Crystal; Space group; Case; Functional; Seebeck coefficient at 600 K (doping 1e+18 per cm³) [μV/K]; Seebeck coefficient at 600 K (doping 1e+19 per cm³) [μV/K]; Seebeck coefficient at 600 K (doping 1e+20 per cm³) [μV/K]; Seebeck coefficient at 600 K (doping 1e+21 per cm³) [μV/K]
SrCaB5O9Cl·H2O; P1, no. 1; holes; HSE06 + SOC; 759; 561; 362; 163